DFT results

Formula & Symmetry & Theory & Result \\
\hline
AcLi2PO & Cmcm & DFT-r2SCAN & energy above hull 22 meV/atom; cohesive energy 4.45 eV/atom; density 5.96 g/cm³; formation energy with spin-orbit coupling -1.865 eV/atom \\
Li2SrSnTe4 & I-42m & DFT (LDA) & volume 29.7 Å³ per atom \\